Computed values

r²SCAN run on YBi(AsO4)2 (space group I-4m2) finished: dNN(As–O) = 1.69 Å, dNN(Y–O) = 2.34 Å, dNN(Bi–O) = 2.37 Å
r²SCAN run on Ca3CuGa3Si2 (space group P-62m, #189) finished: dNN(Ga–Si) = 2.68 Å, dNN(Cu–Ga) = 2.72 Å, dNN(Ca–Cu) = 2.87 Å
r²SCAN run on iron mononitride (FeN) (space group F-43m, #216) finished: dNN(Fe–N) = 1.92 Å
r²SCAN+U run on Cs2UI2Br4 (space group I4/mmm, #139) finished: dNN(U–Br) = 2.77 Å, dNN(U–I) = 3.06 Å, dNN(Cs–I) = 4.04 Å
r²SCAN run on CrFeCo2 (space group Imm2, #44) finished: dNN(Fe–Co) = 2.42 Å, Co–Co nearest-neighbor distance = 2.47 Å, dNN(Cr–Co) = 2.47 Å
r²SCAN run on CsTlSnO3 (space group C2/c, #15) finished: dNN(Sn–O) = 1.94 Å, dNN(Tl–O) = 2.77 Å, dNN(Cs–O) = 2.84 Å
r²SCAN run on YAgGa (space group Imm2, #44) finished: dNN(Ag–Ga) = 2.63 Å, dNN(Y–Ga) = 3.07 Å, dNN(Y–Ag) = 3.11 Å
r²SCAN+rVV10 run on La4Sb2N2S (space group C2/m, #12) finished: dNN(La–N) = 2.27 Å, dNN(La–S) = 2.92 Å, Sb–Sb nearest-neighbor distance = 2.92 Å
r²SCAN+rVV10 run on rhombohedral cesium germanium chloride finished: dNN(Ge–Cl) = 2.38 Å, dNN(Cs–Cl) = 3.78 Å
r²SCAN+rVV10 run on SnNTe (space group P21/c, #14) finished: N–N nearest-neighbor distance = 1.10 Å, dNN(Sn–Te) = 2.90 Å
r²SCAN run on Ca2Au3Si (space group Pmm2, #25) finished: dNN(Au–Si) = 2.46 Å, Au–Au nearest-neighbor distance = 2.77 Å, dNN(Ca–Au) = 3.07 Å
r²SCAN run on NiIr2Pd (space group R-3m) finished: dNN(Ni–Ir) = 2.55 Å, Pd–Pd nearest-neighbor distance = 2.70 Å